Computed values

We ran DFT (PBEsol) on trigonal Sr$_2$GeReO$_6$ (P$\bar{3}$m1) (remark: not the ground state) and found that its unit cell volume (Z = 1) is 135.0 Å³.
We ran r2SCAN+U on CoTeCl5F (P1) and found that its cell volume is 209.3 Å³ and its number of atoms in the cell is 8.
We ran r2SCAN meta-GGA on tetragonal MgMn$_4$BeAs$_4$ (I$\bar{4}$2m) and found that its volume of the unit cell (20 atoms) is 395.8 Å³.
When monoclinic SiSe$_2$ (C2) is calculated with MACE-MPA-0 (machine-learned potential), the volume of the unit cell (24 atoms) is 770.5 Å³.
We ran r2SCAN meta-GGA on tetragonal ZrTiIn$_2$ (I4/mmm) and found that its cell volume is 164.7 Å³ and its number of formula units Z is 2.
We ran r2SCAN+U on triclinic SrMoO$_3$ (P$\bar{1}$) and found that its cell volume V is 128.5 Å³ and its number of atoms in the cell is 10.
We ran PBE0 on trigonal SrMn$_2$As$_2$ (P$\bar{3}$m1) and found that its cell volume V (5 atoms) is 119.4 Å³.
We ran r2SCAN meta-GGA on trigonal Ca$_7$Ta$_{32}$VO$_{88}$ (P312) and found that its volume of the conventional unit cell (Z = 1) is 1642 Å³ and its volume per atom is 12.83 Å³.
When tetragonal Ti$_2$PtNiGe$_2$ (P$\bar{4}$m2) is calculated with DFT (PBE), the unit cell volume (Z = 1) is 99.18 Å³.
When Zn2PS4 (I-42m) is calculated with r2SCAN meta-GGA (remark: doubtful), the cell volume is 287.3 Å³ and the number of formula units Z is 2.
We ran SevenNet-l3i5 (machine-learned potential) on cubic Cs$_2$ZrCl$_6$ (Fm$\bar{3}$m) and found that its unit cell volume is 1247 Å³ and its number of atoms in the cell is 36.
We ran r2SCAN meta-GGA on cubic LiRh$_2$Al (Fm$\bar{3}$m) and found that its unit cell volume (Z = 4) is 202.2 Å³.
When cubic NaRh$_2$H$_6$ (Fm$\bar{3}$m) is calculated with r2SCAN meta-GGA, the unit cell volume (36 atoms) is 316.8 Å³.
When rhombohedral Sn$_4$Bi (R$\bar{3}$m) is calculated with r2SCAN+rVV10, the unit-cell volume (hexagonal axes, Z = 3) is 417.0 Å³.
We ran r2SCAN+rVV10 on orthorhombic Ba$_5$Ge$_2$Br$_2$ (Cmce) and found that its unit cell volume (Z = 4) is 1406 Å³.
We ran DFT (PBEsol) on full-Heusler FeCo$_2$In and found that its unit cell volume is 203.7 Å³ and its number of atoms in the cell is 16.
We ran PET-OMAD-S (machine-learned potential) on zinc-blende BeO and found that its volume of the unit cell (8 atoms) is 54.98 Å³.
When triclinic Li$_3$La$_3$W$_2$O$_{12}$ (P1) is calculated with r2SCAN meta-GGA, the unit cell volume is 245.2 Å³, the number of formula units Z is 1 and the volume per atom is 12.26 Å³.
When cubic Sr$_2$NiMoO$_6$ is calculated with DFT (PBEsol), the volume of the unit cell (Z = 4) is 477.0 Å³.
When orthorhombic La$_2$Th$_3$ (Immm) is calculated with r2SCAN+rVV10, the unit cell volume is 328.5 Å³ and the number of formula units Z is 2.
When RbInSn2 (P212121) is calculated with r2SCAN meta-GGA, the conventional cell volume (16 atoms) is 534.6 Å³.
We ran DFT-LDA on BaCd2N2 (P-3m1) and found that its volume of the conventional unit cell is 85.02 Å³, its number of formula units Z is 1 and its volume per atom is 17.00 Å³.
When Ca3Au2AgIn3 (P-62m) is calculated with SG4, the unit cell volume (Z = 1) is 207.9 Å³ and the volume per atom is 23.10 Å³.
When Pd6ZnBBi (P-6) is calculated with r2SCAN meta-GGA, the conventional cell volume is 135.5 Å³, the number of formula units Z is 1 and the volume per atom is 15.06 Å³.
We ran vdW-DF-cx on monoclinic Ba$_2$CuP$_2$ (C2/m) and found that its cell volume V is 535.2 Å³ and its number of formula units Z is 4.
When KBiF6 (P42/mcm) is calculated with r2SCAN meta-GGA, the cell volume V is 281.0 Å³ and the number of formula units Z is 2.
When orthorhombic WMoN$_4$ (Pmmn) is calculated with r2SCAN+rVV10, the volume of the conventional unit cell is 113.2 Å³ and the number of formula units Z is 2.
We ran HSE06 hybrid DFT on cubic SrSnO3 (Pm-3m) and found that its volume of the conventional unit cell (Z = 1) is 66.65 Å³.
When orthorhombic Na$_2$TeO$_4$ (Pbcn) is calculated with r2SCAN meta-GGA, the volume of the conventional unit cell (28 atoms) is 360.9 Å³.
We ran DFT (PBE) on orthorhombic NbVP$_2$ (Imm2) and found that its unit cell volume is 117.9 Å³, its number of atoms in the cell is 8 and its volume per atom is 14.73 Å³.
We ran HISS on Nb6Mo4CoRu (I4/mmm) and found that its cell volume (Z = 2) is 385.9 Å³.
We ran revPBE+D3(BJ) on InAlO3 (R-3c) and found that its cell volume (hexagonal axes, 30 atoms) is 301.8 Å³ and its volume per atom is 10.06 Å³.